When Ca2(O2)F2 in C2/m is calculated with DFT (r2SCAN), the electron Frohlich coupling is 5.05, the electron polaron binding is 319 meV, the hole Frohlich coupling is 13.9 and the mean longitudinal polar phonon is 58 meV.

When CoSn in Pnma is calculated with DFT (r2SCAN), the sizes of spin moments (with spin-orbit coupling, Co) is 1.31 μB.